{"compound": "monoclinic ZrO2", "space_group": "P21/c", "system": "Nb on Zr's site next to Y on Zr's site", "method": "PBE0", "binding energy (positive if they attract) (Nb_Zr(+1) + Y_Zr(0) → Nb_Zr–Y_Zr(+1)) [eV]": 0.14, "binding energy (positive if they attract) (Nb_Zr(+1) + Y_Zr(-1) → Nb_Zr–Y_Zr(0)) [eV]": 0.29, "binding energy (positive if they attract) (Nb_Zr(0) + Y_Zr(-1) → Nb_Zr–Y_Zr(-1)) [eV]": 0.07, "binding energy (positive if they attract) (Nb_Zr(-1) + Y_Zr(-1) → Nb_Zr–Y_Zr(-2)) [eV]": -0.13}
{"compound": "α-Al2O3", "space_group": "R-3c", "system": "nearest-neighbor Cl_{O}–Zr_{Al} pair", "method": "HSE", "remark": "some electrons of Cl_O–Zr_Al(-3) may be the host's own; the host may rearrange around Cl_O(-1)", "binding energy (positive if they attract) (Fermi level at the conduction band's bottom) [eV]": 1.30}
{"compound": "β-N4Si3", "space_group": "P6_3/m", "system": "nearest-neighbor P_{Si}–Ti_{Si} pair", "method": "PBE0", "remark": "some electrons of P_Si–Ti_Si(-4) may be the host's own; P_Si–Ti_Si(-4) may not be converged; some electrons of P_Si(-3) may be the host's own", "binding energy (positive if they attract) (P_Si(-3) + Ti_Si(-1) → P_Si–Ti_Si(-4)) [eV]": -0.91}
{"compound": "zinc-blende GaAs", "space_group": "F-43m", "system": "N on As's site next to O on As's site", "method": "HSE", "remark": "the host may rearrange around N_As–O_As(-1); the host may rearrange around O_As(-1)", "binding energy (positive if they attract) (N_As(0) + O_As(-1) → N_As–O_As(-1)) [eV]": 0.40}
{"compound": "sinoite (N2OSi2)", "system": "nearest-neighbor N_{O}–v_{O} pair", "method": "HSE", "binding energy (positive if they attract) (N_O(0) + v_O(+2) → N_O–v_O(+2)) [eV]": 0.06, "binding energy (positive if they attract) (N_O(0) + v_O(+1) → N_O–v_O(+1)) [eV]": 0.89, "binding energy (positive if they attract) (N_O(0) + v_O(0) → N_O–v_O(0)) [eV]": 0.01, "binding energy (positive if they attract) (N_O(-1) + v_O(0) → N_O–v_O(-1)) [eV]": 0.04, "binding energy (positive if they attract) (N_O(-1) + v_O(-1) → N_O–v_O(-2)) [eV]": -0.46}
{"compound": "wurtzite AlN", "space_group": "P63mc", "system": "Hf on Al's site next to Si on Al's site", "method": "PBE0", "binding energy (positive if they attract) (Hf_Al(+1) + Si_Al(+1) → Hf_Al–Si_Al(+2)) [eV]": -0.50, "binding energy (positive if they attract) (Hf_Al(0) + Si_Al(+1) → Hf_Al–Si_Al(+1)) [eV]": 0.12, "binding energy (positive if they attract) (Hf_Al(-1) + Si_Al(+1) → Hf_Al–Si_Al(0)) [eV]": 0.92}
{"compound": "zinc-blende Si0.5Ge0.5", "system": "nearest-neighbor v_{Ge}–F_{i} pair, modeled as an ordered alloy", "method": "HSE", "remark": "v_Ge–F_i(+1) can rearrange into a lower defect; v_Ge–F_i can rearrange into a lower defect; v_Ge(0) can rearrange into a lower defect; F_i(+1) can rearrange into a lower defect; F_i can rearrange into a lower defect", "binding energy (positive if they attract) (v_Ge(0) + F_i(+1) → v_Ge–F_i(+1)) [eV]": 2.28}
{"compound": "diamond (C)", "system": "nearest-neighbor O_{C}–S_{C} pair", "method": "HSE", "remark": "O_C–S_C(0) has rearranged away from the named sites", "binding energy (positive if they attract) (O_C(0) + S_C(0) → O_C–S_C(0)) [eV]": 5.90}
{"compound": "beta-Ga2O3", "system": "nearest-neighbor Hf_{Ga}–Ti_{Ga} pair", "method": "HSE", "binding energy (positive if they attract) (Hf_Ga(+1) + Ti_Ga(+1) → Hf_Ga–Ti_Ga(+2)) [eV]": -0.30, "binding energy (positive if they attract) (Hf_Ga(+1) + Ti_Ga(0) → Hf_Ga–Ti_Ga(+1)) [eV]": 0.08}